Computed values

PtS6SnV (Cm) | MGGAC (remark: another spin order may be lower) | total spin moment 1.01 μB per formula unit
β-Ba2O4Ti | r2SCAN+U | total spin moment 0.00 μB per formula unit
Cd5NiO6 (P31m) | hybrid DFT (HSE06) (remark: doubtful: the run may have ended in a false, metastable or unconverged electronic or spin state; another spin order may be lower) | total spin moment 2.27 μB per formula unit
O12P2SScTa (Cc) | DFT (r2SCAN) | total spin moment 0.00 μB per formula unit
Al4Co3Fe (P4/mmm) | DFT (PBEsol) | total spin moment 0.27 μB per formula unit
Sc2NiAlO6 (R3) | optB88-vdW (remark: another spin order may be lower) | total spin moment 1.0 μB per formula unit
La3MnNi2Si7 (Amm2) | DFT (PBE) | total spin moment 0.00 μB per formula unit
Ti3Nb2Sb (P321) | DFT (r2SCAN) | total spin moment 0.00 μB per formula unit
NiCo2Cu2Al (Imm2) | HSEsol (remark: another spin order may be lower) | total spin moment 4.67 μB per formula unit
Na3CrF6 (P21/c) | PBE+U | total spin moment 3.0 μB per formula unit
KCoSbO4 (R-3) | PBE+U (remark: another spin order may be lower) | total spin moment 3.00 μB per formula unit
AlCrN2Ti4 (P-6m2) | DFT (r2SCAN) (remark: another spin order may be lower) | total spin moment 3.02 μB per formula unit
Al2GaTi (P4/mmm) | DFT (r2SCAN) | total spin moment 0.00 μB per formula unit
Pt2CuGa (I4/mmm) | DFT (r2SCAN) | total spin moment 0.00 μB per formula unit
ε-Fe3N | DFT (LDA) | total spin moment 5.96 μB per formula unit
GaZnZr6 (Fm-3m) | DFT (r2SCAN) | total spin moment 0.00 μB per formula unit